DFT results

K<sub>3</sub>TaTe<sub>4</sub> (I-43m)
functional: r²SCAN
conventional cell volume: 631.9 Å³
number of atoms in the cell: 16

Cs<sub>4</sub>Sb<sub>3</sub>As<sub>2</sub>P (Cm)
functional: GGA-PBE
conventional cell volume: 936.5 Å³
number of formula units Z: 2
volume per atom: 46.82 Å³

Nd5AsS5 (C2/m)
functional: r²SCAN
conventional cell volume: 587.0 Å³
number of atoms in the cell: 22
volume per atom: 26.68 Å³

zinc-blende ZnS (F-43m)
functional: GGA-PBEsol
conventional cell volume: 153.9 Å³
number of formula units Z: 4
volume per atom: 19.24 Å³

Ba2BiTaO6 (R-3)
functional: AM05
conventional cell volume (hexagonal axes): 468.7 Å³
number of formula units Z: 3

CeTh<sub>3</sub>Bi<sub>4</sub> (Cmmm)
functional: r2SCAN+rVV10
conventional cell volume (16 atoms): 544.2 Å³
volume per atom: 34.01 Å³

Bi<sub>2</sub>O(SO<sub>4</sub>) (C2/m)
functional: r2SCAN+rVV10
conventional cell volume: 521.9 Å³
number of atoms in the cell: 32

Sr<sub>2</sub>CaBN<sub>3</sub> (P4/mmm)
functional: r2SCANh
conventional cell volume (7 atoms): 116.0 Å³